Calculated properties

formula, space group, theory, result
CdZn₄S₄Se, R3m, r2SCAN, unit cell volume (hexagonal axes) 636.5 Å³; number of atoms in the cell 30
Sr₃CaN₂F₂, R-3m, PBEsol, unit cell volume (hexagonal axes) 850.6 Å³; number of formula units Z 6; volume per atom 17.72 Å³
SnSe₂, P-4m2, SCAN+rVV10, unit cell volume 89.95 Å³; number of formula units Z 1
Ce₇Y₂Pt₂Pa₂O₂₄, Cm, r2SCAN, unit cell volume 978.3 Å³; number of formula units Z 2
Ba₂In₂Sn₇, C2/m, r2SCAN, unit cell volume 717.4 Å³; number of formula units Z 2
Pb2CdBeSe4, P3m1, HSE06, unit cell volume (8 atoms) 239.1 Å³
CuAl₇, Fmmm, PBEsol, unit cell volume (32 atoms) 494.9 Å³
Co₅Ni₄Cu₂Ag, Cm, EAM (force field), unit cell volume 283.1 Å³; number of formula units Z 2; volume per atom 11.80 Å³
CdZn(SCN)₄, C2, r2SCAN, unit cell volume 586.9 Å³; number of atoms in the cell 28
Ta₈Sn, I4/mmm, HSE06, unit cell volume (Z = 2) 332.4 Å³; volume per atom 18.46 Å³
CsMg2BiH2, P-3m1, r2SCAN+rVV10, unit cell volume (6 atoms) 164.8 Å³
Ni₃Ge, I4/mmm, SG4, unit cell volume 87.95 Å³; number of formula units Z 2